| Formula | Space group | System | experimental value | Method | Remark | Result |
|---|---|---|---|---|---|---|
| hexagonal ZrO | P-62m | -0.8% uniaxial strain along [1-100] | - | r2SCAN | - | lowest q = 0 optical phonon frequency ν_opt (minus sign if imaginary) 190.3 cm⁻¹ |
| KEuMo2O8 | P-1 | at 600 K | - | r2SCAN | - | a-axis lattice thermal conductivity 1.2 W/(m·K); κ_L along b 1.2 W/(m·K); phonon thermal conductivity parallel to c 0.86 W/(m·K) |
| KO12P3Zn4 | Pccn | - | - | r2SCAN | - | 2p orbital population per O atom (occupied states) 5.2; barycentre of the filled part of the O 2p band referenced to the valence band edge E_v -2.99 eV |
| Bi2CdGeO6 | Pbcn | - | - | r2SCAN | - | effective mass of electrons along the crystallographic c axis 0.35 m_e; m_e* along b 0.41 m_e; electron mass parallel to the a-axis 0.43 m_e |
| AlxGa1−xP (x = 0.875)/AlxGa1−xAs (x = 0.9375) heterostructure, coherently strained to (001)-oriented AlAs0.625P0.375 | - | - | - | HSE06+SOC | - | barrier height for electrons going from Al0.875Ga0.125P to Al0.9375Ga0.0625As 0.313 eV; barrier height for holes going from Al0.875Ga0.125P to Al0.9375Ga0.0625As -0.425 eV; calculated energy gap of Al0.875Ga0.125P 1.98 eV; calculated energy gap of Al0.9375Ga0.0625As 1.87 eV |
| witherite (BaCO3) | Pnma | - | formation enthalpy = -1218.8 kJ/mol (witherite, 298.15 K) | optB88-vdW | - | E_form -2.46 eV atom⁻¹ |
| amorphous Ga24Sb18Se58 | - | - | - | r2SCAN+rVV10 | a learned potential made the glass | optical dielectric constant 8.51; static dielectric constant 18.8 |
| Cs4O4Rh | I4/m | - | - | r2SCAN+rVV10 | - | net magnetization 0.00 Bohr magnetons per atom |
| 1T-IrTe2 | - | - | - | r2SCAN+rVV10 | - | N(E_F) 0.57 per eV per atom |
| AlAs2B | P3m1 | - | - | r2SCAN | - | atomic volume 18.2 Å³ per atom |
| CoMoO3(SeO3)·H2O | P-1 | - | - | HSE06 | - | highest Co on-site moment magnitude within atom-centered spheres 2.64 Bohr magnetons |
| CCuN | P6mm | - | - | r2SCAN | - | conduction-band effective mass 0.35 m_e |
| Ag3AuLa2Sn4 | P-4m2 | - | - | r2SCAN | - | atomic volume 24.6 Å³ per atom |
| amorphous Al68Ti19Ba13 oxide | - | - | - | r2SCAN with HSE06's shift | a learned potential made the glass | calculated band gap energy by the Tauc method 4.655 eV; index of refraction (n) for 633 nm light 1.813 |
| O6Re2Sb | C2/c | 121Sb Mössbauer spectrum | - | r2SCAN | - | Sb IS vs. InSb -5.12 mm/s; Sb quadrupole coupling constant 13.84 mm/s; Sb-site V_zz -31.6 ×10²¹ V/m²; Sb-site field-gradient asymmetry parameter 0.25 |
| PdAuCuSn2 | P3m1 | - | - | r2SCAN+rVV10 | - | E_form -0.18 eV atom⁻¹ |
| Au3GaZn | P2_1/m | - | - | r2SCAN | - | plasma frequency 6.55 eV; root mean square (RMS) electron velocity on the Fermi surface 10.8 ×10⁵ m/s; ρλ 13.0 ×10⁻¹⁶ Ω m²; ω_p,min 5.54 eV; max. plasma freq. 7.99 eV; ρλ product along the best axis 9.19 ×10⁻¹⁶ Ω m² |
| CaPd9Sn2 | P4/mmm | - | - | r2SCAN | metallic, and in good metals electrons carry most of the heat | B/G 3.16; longitudinal speed of sound 4.38 km s⁻¹; transverse sound velocity 2.07 km s⁻¹; Debye velocity 2.33 km s⁻¹; Debye characteristic temperature 273 K; theoretical minimum κ_L 0.73 W/(m·K) |
| Au4Ca2Ga3Sn | P-4m2 | - | - | r2SCAN | - | E_form -0.57 eV atom⁻¹ |
| AlIr2Zn | P4/mmm | - | - | HSE06 | - | calculated bandgap 0.00 eV |
| La2OScY | P4/mmm | - | - | r2SCAN+rVV10 | - | hyperbolic bandwidth 0.00 eV; mean interband ε″ (800–2500 nm) 37 |
| CuTeF6 | Fm-3m | - | - | HSE06 | - | N(E) within ~0.2 eV of E_F 0.139 states/eV per atom |
| MgMoO4 | Cmcm | - | - | r2SCAN | - | conduction-band effective mass 6.30 m_e |
| Ti2ZnGa3 | Cmmm | - | - | r2SCAN | - | atomic volume 15.2 Å³ per atom |